| compound | space group | method | remark | result |
|---|---|---|---|---|
| LaFeSn2 intermetallic | P-1, No. 2 | DFT (r2SCAN) | - | unit cell volume 200.2 Å³; number of atoms in the cell 8; volume per atom 25.02 Å³ |
| rock-salt PbSe | Fm-3m | AM05 | - | unit cell volume (Z = 4) 229.4 Å³ |
| ZrPtGe4 (zirconium platinum germanide) | P2/m, No. 10 | DFT (r2SCAN) | doubtful: it relaxed to a cell whose proportions differ from the given one's by over 8% | unit cell volume 114.6 Å³; number of formula units Z 1 |
| Cs5Ca2Sn2Cl13 (cesium calcium tin chloride) | I4mm, No. 107 | r2SCAN+rVV10 | - | unit cell volume (Z = 2) 1470 Å³; volume per atom 33.42 Å³ |
| half-Heusler MgPtSb | F-43m, No. 216 | SevenNet-l3i5 (machine-learned potential) | - | unit cell volume (Z = 4) 257.0 Å³ |
| BiRh3S6 (bismuth rhodium sulfide) | Pnma, No. 62 | r2SCAN+rVV10 | - | unit cell volume (Z = 8) 1454 Å³; volume per atom 18.17 Å³ |
| CaZr5C3 (calcium zirconium carbide) | C2/m, No. 12 | DFT (r2SCAN) | - | unit cell volume 1976 Å³; number of atoms in the cell 108; volume per atom 18.30 Å³ |
| Ta2O5 | Cmmm | DFT (r2SCAN) | - | unit cell volume 194.0 Å³; number of formula units Z 2; volume per atom 13.86 Å³ |
| Mg6ZrTe8 (magnesium zirconium telluride) | Fm-3m, No. 225 | DFT (r2SCAN) | - | unit cell volume 1675 Å³; number of atoms in the cell 60 |
| Zr2NbHfSi4 | Pm | DFT (r2SCAN) | - | unit cell volume 134.7 Å³; number of formula units Z 1 |
| Y7Pd3 intermetallic | P63mc, No. 186 | DFT (r2SCAN) | - | unit cell volume (20 atoms) 542.8 Å³; volume per atom 27.14 Å³ |
| IrCuAl2 | P4/mmm | PET-MAD-S 1.6 (machine-learned potential) | - | unit cell volume 52.94 Å³; number of atoms in the cell 4 |